DFT results

| formula | functional | remark | Allen–Feldman (AF) thermal conductivity at room temperature [W/mK] | thermal diffusivity coefficient at room temperature [mm²/s] |
|---|---|---|---|---|
| melt-quenched amorphous SiTaZrOx (Si:Ta:Zr = 44:32:24) | r2SCAN+rVV10 | a learned potential made the glass; this method failed its lab check; its conductivities tend to be low | 0.651 | 0.329 |
| melt-quenched amorphous Ge–S (47 at.% Ge and 53 at.% S) | r2SCAN+rVV10 | a learned potential made the glass; this method failed its lab check; its conductivities tend to be low | 0.252 | 0.162 |
| melt-quenched amorphous indium silicon oxide (Si/(In+Si) = 0.05) | r2SCAN+rVV10 | a learned potential made the glass; this method failed its lab check; its conductivities tend to be low | 0.755 | 0.309 |
| melt-quenched amorphous As–Sb–Te–Se (30 at.% As, 24 at.% Sb, 26 at.% Te and 20 at.% Se) | r2SCAN+rVV10 | a learned potential made the glass; this method failed its lab check; its conductivities tend to be low | 0.153 | 0.119 |
| melt-quenched amorphous PbO-Ga₂O₃ (25 mol% Ga₂O₃, balance PbO) | r2SCAN+rVV10 | a learned potential made the glass; this method failed its lab check; its conductivities tend to be low | 0.352 | 0.185 |
| amorphous Si72Zr23P5 oxide | r2SCAN+rVV10 | a learned potential made the glass; this method failed its lab check; its conductivities tend to be low | 0.759 | 0.433 |
| amorphous C56H44 at 2.476 g/cm³ | r2SCAN+rVV10 | a learned potential made the glass; the glass is under strong stress; this method failed its lab check; its conductivities tend to be low | 1.51 | 0.766 |
| melt-quenched amorphous Ag–Te (18 at.% Ag and 82 at.% Te) | r2SCAN+rVV10 | a learned potential made the glass; this method failed its lab check; its conductivities tend to be low | 0.175 | 0.137 |